Calculated properties

| formula | symmetry | theory | bulk over shear modulus | longitudinal sound speed [km/s] | transverse sound speed [km/s] | mean sound speed [km/s] | Debye temperature [K] | minimum lattice thermal conductivity [W/(m K)] |
|---|---|---|---|---|---|---|---|---|
| Ni$_3$S$_8$Ta$_2$ | No. 55 | r2SCAN | 1.20 | 3.83 | 2.41 | 2.65 | 296 | 0.68 |
| KYP$_4$O$_{12}$ (potassium yttrium polyphosphate) | No. 4 | r2SCAN | 1.40 | 5.91 | 3.58 | 3.95 | 499 | 1.3 |